First-principles data

Calculations on GaCo2Nb2Sb (I-42d) with DFT (r2SCAN) yield a max. polar LO freq. of 329 cm⁻¹.

Calculations on Sn2SeS3 (Pm) with r²SCAN and r²SCAN+rVV10 yield a max. polar LO freq. of 343 cm⁻¹.

With DFT (r2SCAN), we obtain for AgSiP (R3m) a max. polar LO freq. of 531 cm⁻¹.

Calculations on AgYP2S6 (P-31c) with r²SCAN and r²SCAN+rVV10 yield a max. polar LO freq. of 601 cm⁻¹.

With r²SCAN and HSE06, we obtain for CuBaTe2O7 (Ama2) a max. polar LO freq. of 787 cm⁻¹.

Calculations on K2PdAs2 (Cmcm) with r²SCAN and r²SCAN+rVV10 yield a max. polar LO freq. of 291 cm⁻¹.

Calculations on La4N2Se2S (C2/m) with DFT (r2SCAN) yield a max. polar LO freq. of 599 cm⁻¹.

Calculations on MoTe2O7 (P2_1/c) with DFT (r2SCAN) yield a max. polar LO freq. of 950 cm⁻¹.